Crystal	Space group	Theory	Result
Cs2NaScH6	Fm-3m	r2SCAN	volume of the unit cell (Z = 4) 730.4 Å³; volume per atom 18.26 Å³
ZnHg4S2Se3	F222	Stillinger-Weber (force field)	unit cell volume (40 atoms) 1024 Å³
Ru2Ta3CN4	P3m1	HSE06	cell volume (10 atoms) 107.3 Å³
MgTiO3	P4mm	r2SCAN	volume of the conventional unit cell 61.94 Å³; number of formula units Z 1